TaW<sub>2</sub>TiC<sub>4</sub> (No. 10)
functional: BEEF-vdW
cell volume V: 84.60 Å³
number of atoms in the cell: 8
volume per atom: 10.58 Å³

B1 scandium(III) nitride
functional: MS2
cell volume V: 91.06 Å³
number of formula units Z: 4

Zr<sub>2</sub>Ta (No. 191)
functional: DFT (r2SCAN)
cell volume V (3 atoms): 62.62 Å³

In2O3 (Pnma)
functional: DFT-PBE
unit cell volume (20 atoms): 249.5 Å³
volume per atom: 12.47 Å³

RhAs3 (Im-3)
functional: r2SCAN0
volume of the conventional unit cell (Z = 8): 596.8 Å³

Sr2PtZn (R3m)
functional: PET-OMat-S (machine-learned potential)
volume of the unit cell (hexagonal axes, Z = 3): 411.9 Å³

thiospinel Ti<sub>2</sub>CuS<sub>4</sub>
functional: PET-OMat-S (machine-learned potential)
unit-cell volume (56 atoms): 1004 Å³
volume per atom: 17.93 Å³

AlIn<sub>2</sub>AgAs<sub>2</sub>Te<sub>2</sub> (No. 115)
functional: r2SCAN+rVV10
unit cell volume: 232.6 Å³
number of formula units Z: 1
volume per atom: 29.08 Å³

Sc2Te3 (R-3m)
functional: DFT (LDA)
volume of the conventional unit cell (hexagonal axes, 15 atoms): 410.8 Å³

rock-salt potassium bromide
functional: PET-OMat-S+D3(BJ) (machine-learned potential)
unit cell volume (8 atoms): 283.6 Å³

Zn<sub>3</sub>Mo (No. 221)
functional: DFT (r2SCAN)
cell volume V: 55.96 Å³
number of formula units Z: 1
volume per atom: 13.99 Å³

SnSi5C6 (P3m1)
functional: DFT-PBE
unit-cell volume: 137.0 Å³
number of atoms in the cell: 12

Nb<sub>4</sub>C<sub>3</sub>N (No. 221)
functional: DFT-PBEsol
unit cell volume: 87.05 Å³
number of formula units Z: 1

Pd<sub>4</sub>Rb<sub>5</sub>K<sub>3</sub>S<sub>4</sub>Se<sub>4</sub> (No. 1)
functional: DFT (r2SCAN)
unit-cell volume: 544.2 Å³
number of formula units Z: 1

ZnHgO<sub>2</sub> (No. 166)
functional: r2SCAN+D4
unit cell volume (hexagonal axes): 159.7 Å³
number of formula units Z: 3

Sc2Zr3Si4 (P21/c)
functional: DFT (r2SCAN)
unit cell volume: 333.0 Å³
number of atoms in the cell: 18
volume per atom: 18.50 Å³

HfTi2PdNi3Sb4 (Pm)
functional: MACE-MPA-0 (machine-learned potential)
unit cell volume: 205.4 Å³
number of formula units Z: 1

Zr2Au3In3 (P-4m2)
functional: DFT (r2SCAN)
volume of the unit cell (8 atoms): 160.6 Å³

K2PbZnO4 (Pc)
functional: DFT (r2SCAN)
unit-cell volume: 272.2 Å³
number of atoms in the cell: 16

YBr3 (R-3)
functional: HSE06+D3
conventional cell volume (hexagonal axes, Z = 6): 792.7 Å³

TiSi<sub>3</sub>C<sub>4</sub> (No. 115)
functional: GFN1-xTB (tight binding)
volume of the unit cell (Z = 1): 90.54 Å³

BiTeO<sub>3</sub>Cl (No. 62)
functional: r2SCAN+D4
volume of the unit cell (24 atoms): 442.3 Å³

TiWNbC<sub>3</sub> (No. 38)
functional: MS-B86bl
conventional cell volume: 131.4 Å³
number of atoms in the cell: 12

Bi<sub>2</sub>AgLa (No. 129)
functional: DFT (r2SCAN)
unit cell volume: 229.2 Å³
number of atoms in the cell: 8
volume per atom: 28.65 Å³